Computed values

Compound	Space group	Theory	N(E_F) [per eV per atom]
monoclinic CoNb₂Zr	P2₁/m	r²SCAN	1.00